We ran HSE on a neutral arsenic vacancy defect (next to 1 Al and 3 Ga) in Ga3Al5P4As4 (R3m) (48-atom cell) (remark: doubtful) and found that its calculated widest gap near the Fermi level is 0.616 eV, its net spin moment of the cell is 0.500 μB and its largest spin moment on one atom is 0.063 μB. When K2Tl2MnO6 (C2/m) is calculated with r²SCAN, the electrons per atom (filled shells, Mn 3d) is 4.8, the band centre from the valence band top (filled shells, Mn 3d) is -2.91 eV, the electrons per atom (filled shells, O 2p) is 5.0 and the band centre from the valence band top (filled shells, O 2p) is -2.02 eV.